PdDySb (No. 186), temperature: 1410, phases: both
functional: DFT (r2SCAN)
enthalpy of fusion at 1410 K from ab initio molecular dynamics: 86.1 kJ/mol
DFT-MD volume difference at 1410 K (melt minus crystal, relative to the crystal): 7.1 %
liquid density at 1410 K from ab initio molecular dynamics: 8.45 g/cc
AIMD mean self-diffusion coefficient of the liquid at 1410 K: 0.8 10⁻⁵ cm²/s
electronic DOS at the Fermi energy in the molten state at 1410 K (DFT-MD): 0.39 per eV and atom
volume of the crystal at 1410 K from ab initio molecular dynamics: 23.89 Å3/atom